crystal & symmetry & functional & remark & result \\
\hline
Li7Zn & Fm-3m, No. 225 & rVV10 & - & cell volume (32 atoms) 568.3 Å³ \\
B2 CoTi & - & PET-OMATPES (a learned potential that was trained on r²SCAN), at its own relaxed structure and not DFT's & - & cell volume 26.64 Å³; number of atoms in the cell 2 \\
Mo3Ta5 & Im-3m, No. 229 & r²SCAN-L & - & cell volume (Z = 2) 275.0 Å³ \\
Cl2KNa & R-3m, No. 166 & PBE+D3(BJ) & - & cell volume (hexagonal axes, 12 atoms) 313.7 Å³; volume per atom 26.14 Å³ \\
La4S2Cl3 & P-3m1 & r²SCAN+rVV10 & - & cell volume 239.7 Å³; number of formula units Z 1; volume per atom 26.63 Å³ \\
Na2BiInI6 & R3 & r²SCAN+rVV10 & - & cell volume (hexagonal axes, 30 atoms) 1212 Å³ \\
GeO4Si & Cc, No. 9 & BLYP & - & cell volume 370.6 Å³; number of formula units Z 4 \\
AuNbZr2 & P4/mmm, No. 123 & MACE-MPA-0 (machine-learned potential) & - & cell volume 81.15 Å³; number of atoms in the cell 4; volume per atom 20.29 Å³ \\
MgN5Zr4 & Immm, No. 71 & r²SCAN & - & cell volume 235.5 Å³; number of atoms in the cell 20 \\
CdMnSe2 & Pmm2, No. 25 & MACE-MPA-0 (machine-learned potential) & not the ground state & cell volume 338.8 Å³; number of formula units Z 3 \\
C2Hf4PSi & P-6m2, No. 187 & r²SCAN & - & cell volume (Z = 1) 122.6 Å³; volume per atom 15.33 Å³ \\
fluorite-type nickel disilicide & - & GFN1-xTB (tight binding) & - & cell volume 179.4 Å³; number of formula units Z 4 \\
S4SnTi & Imma, No. 74 & PET-OMat-S (machine-learned potential) & - & cell volume 536.2 Å³; number of atoms in the cell 24; volume per atom 22.34 Å³ \\
KZnP & P-6m2 & r²SCAN & - & cell volume (Z = 1) 72.80 Å³ \\
CdNY3 & Pmmm, No. 47 & PET-OMat-S (machine-learned potential) & - & cell volume (5 atoms) 114.6 Å³; volume per atom 22.91 Å³ \\
In15IrS8Se16 & Cm, No. 8 & r²SCANh & - & cell volume 2685 Å³; number of atoms in the cell 80 \\
CaMgAgAu & F-43m & r²SCAN & - & cell volume 336.6 Å³; number of formula units Z 4 \\
CPbSi4 & Imm2, No. 44 & PET-OMat-S (machine-learned potential) & - & cell volume (Z = 2) 234.9 Å³ \\
beta-cristobalite silica & I-42d, No. 122 & PET-MAD-S 1.6+D3(BJ) (machine-learned potential) & - & cell volume 175.3 Å³; number of formula units Z 4 \\
AlInO6Sc2 & R3, No. 146 & GGA-PBEsol & - & cell volume (hexagonal axes, 30 atoms) 329.9 Å³ \\
OS3Zn4 & P3m1, No. 156 & GGA-PBE & - & cell volume 147.1 Å³; number of atoms in the cell 8 \\
Al3As4In & P-43m, No. 215 & r²SCAN+D3(BJ) & - & cell volume 190.3 Å³; number of atoms in the cell 8 \\
CaS3Sb & R-3, No. 148 & r²SCAN+D3(BJ) & - & cell volume (hexagonal axes) 791.5 Å³; number of formula units Z 6 \\
InScN2 & P3m1 & r²SCAN+rVV10 & - & cell volume 223.6 Å³; number of atoms in the cell 16; volume per atom 13.97 Å³ \\